Simulation summary

PET-MAD-S 1.6 (machine-learned potential) predicts that rock-salt zinc telluride [Fm3̄m] has a unit cell volume (Z = 4) of 188.4 Å³. PBE+U gives NaFeNbO₄ [P4₃22] a conventional cell volume (28 atoms) of 359.2 Å³. optB88-vdW predicts that Au2Al [Fm-3m] has a conventional cell volume (12 atoms) of 226.5 Å³. vdW-DF2 gives Ba₂RuNbO₆ [P4/mmm] a unit-cell volume (10 atoms) of 146.0 Å³. r2SCAN+rVV10 gives AlMoO₃(PO₄) [P2₁] a cell volume of 273.0 Å³ and a number of atoms in the cell of 20. PET-MAD-S 1.6+D3(BJ) (machine-learned potential) predicts that zinc-blende gallium(III) phosphide [F4̄3m] has a volume of the conventional unit cell of 159.4 Å³, a number of formula units Z of 4 and a volume per atom of 19.92 Å³. PBEsol gives CoPd [C2/m] a conventional cell volume of 101.9 Å³ and a number of atoms in the cell of 8. PET-OMat-S (machine-learned potential) predicts that HfZrRe₄ [F4̄3m] has a unit-cell volume of 420.6 Å³, a number of formula units Z of 4 and a volume per atom of 17.52 Å³. PBE+U gives Gd₂Fe₁₅Ga₂C₃ [R3̄m] a unit cell volume (hexagonal axes) of 823.7 Å³ and a number of formula units Z of 3. PET-MAD-S 1.6 (machine-learned potential) predicts that ordered Ru₂Si₁.₅Ge₁.₅ [C222] has a unit-cell volume (40 atoms) of 583.7 Å³. PBE gives SrCoAl4 [Cmcm] a unit cell volume of 454.8 Å³, a number of atoms in the cell of 24 and a volume per atom of 18.95 Å³. r2SCAN predicts that SrCa₂Rh [Pnma] has a unit cell volume (16 atoms) of 505.1 Å³. r2SCAN predicts that Hf₂Rh₃IrZn₂ [Pn3̄m] has a volume of the conventional unit cell of 242.2 Å³ and a number of atoms in the cell of 16. r2SCAN gives ordered CuBSe₀.₅S₁.₅ [C2] a cell volume V of 235.5 Å³, a number of atoms in the cell of 16 and a volume per atom of 14.72 Å³. MACE-MPA-0 (machine-learned potential) predicts that ordered AlAs₀.₆P₀.₄ [R3m] has a unit-cell volume (hexagonal axes, 30 atoms) of 666.7 Å³. r2SCAN predicts that disilver hydrogen phosphate [Pmn2₁] has a unit cell volume of 198.9 Å³ and a number of atoms in the cell of 16. r2SCAN predicts that Ta₂Mn₃Ni [P6₃/mmc] has a unit cell volume (Z = 2) of 153.1 Å³. r2SCAN predicts that OsRuP4 [P2/m] has a volume of the unit cell of 88.13 Å³ and a number of atoms in the cell of 6. r2SCAN gives NaPb₃Se₄ [Pm3̄m] a unit cell volume of 220.6 Å³, a number of formula units Z of 1 and a volume per atom of 27.57 Å³. vdW-DF-C09 gives Rh₃IrAl₄ [P4/mmm] a unit cell volume of 107.3 Å³ and a number of atoms in the cell of 8. r2SCAN+U predicts that CsTiF4 [P4/mmm] has a cell volume V (6 atoms) of 106.6 Å³. PBEsol gives PbSrHf₂O₆ [P6̄m2] a conventional cell volume of 150.9 Å³, a number of formula units Z of 1 and a volume per atom of 15.09 Å³. r2SCAN+rVV10 predicts that rock-salt yttrium monosulphide has a unit cell volume (8 atoms) of 167.1 Å³. LDA predicts that CdSnS2 [P4/nmm] has a cell volume V of 178.0 Å³ and a number of atoms in the cell of 8.